Calculated properties

LiGdTi2O6 (Cmc21) / HSE06, on the structure from r2SCAN, of the electrons alone, at long wavelengths / index of refraction: 2.175 / refractive index anisotropy (Δn): 0.083